At the r²SCAN+U level, CuFeO3Sr (space group Cmce, orthorhombic) shows a formation enthalpy of -1.90 eV/atom. At the r2SCAN level, AlGa2Sc5 (space group I4/mcm, tetragonal) shows a formation enthalpy of -0.51 eV/atom. At the r2SCAN level, Al2MgOs2Ru4Si7 (space group P-1, triclinic) shows a formation enthalpy of -0.61 eV/atom. According to r2SCAN, Cr5Ti (space group Cmmm, orthorhombic) has a formation enthalpy of 0.07 eV/atom. At the r2SCAN level, Ag2CuPt (space group R3m, rhombohedral) shows a formation enthalpy of -0.03 eV/atom. According to HSE06, SrCeGd11Cu3O24 (space group P1) has a formation enthalpy of -2.89 eV/atom. According to r2SCAN, ScAmO3 (space group Pnma) has a formation enthalpy of -3.53 eV/atom. At the r2SCAN level, Ga12IrLa2 (space group P4/nbm, tetragonal) shows a formation enthalpy of -0.51 eV/atom. At the LDA level, Fe2NiTe3 (space group R-3c) (remark: doubtful: it includes the strain energy of another functional's geometry) shows a formation enthalpy of 0.08 eV/atom. According to r2SCAN, Au3CoY4 (space group P4/mmm, tetragonal) has a formation enthalpy of -0.71 eV/atom. According to r2SCAN, AuFO (space group R-3, rhombohedral) has a formation enthalpy of -0.65 eV/atom. At the r2SCAN level, CsIBr6 (space group R-3) shows a formation enthalpy of -0.68 eV/atom. According to r2SCAN, Au6GaPd (space group I4/mmm, tetragonal) has a formation enthalpy of -0.11 eV/atom. At the r2SCAN level, RbCdCO3H (space group P-6m2, hexagonal) shows a formation enthalpy of -1.28 eV/atom. According to r2SCAN, FLi3O4S (space group P-43m, cubic) has a formation enthalpy of -2.19 eV/atom. At the HSE06 level, Ag2O4U (space group I4/mmm, tetragonal) shows a formation enthalpy of -1.87 eV/atom. According to r²SCAN+rVV10, a random alloy of Pb0.633Ru0.367Te (space group Fm-3m) (remark: The cell didn't keep the structure that is given, since its atoms moved up to 1.8 Å from their sites, so its values are those of a distorted form) has a formation enthalpy of -0.12 eV/atom. According to r²SCAN+rVV10, cesium neptunyl(VI) tetrachloride (space group C2/m, monoclinic) has a formation enthalpy of -2.49 eV/atom. In experiments on it, the formation enthalpy is -2056.1 kJ/mol (298.15 K). According to r2SCAN, a random alloy of Co2MnGe0.25Ga0.75 (space group Fm-3m) has a formation enthalpy of -0.24 eV/atom. At the r2SCAN level, Au8Ge7P9 (space group Pc) shows a formation enthalpy of -0.14 eV/atom. According to PET-OMAD-S (machine-learned potential), ordered Hf2.5Zr0.5ZnP (space group Cm, monoclinic) has a formation enthalpy of -0.63 eV/atom. At the r²SCAN+rVV10 level, NbS4I (space group C2/c) shows a formation enthalpy of -0.64 eV/atom. According to rev-vdW-DF2, AuPSe2 (space group Pm, monoclinic) has a formation enthalpy of 0.03 eV/atom. At the r2SCAN level, ordered Ba0.25Sr0.25Ca0.5Au (space group R-3m, rhombohedral) shows a formation enthalpy of -0.75 eV/atom.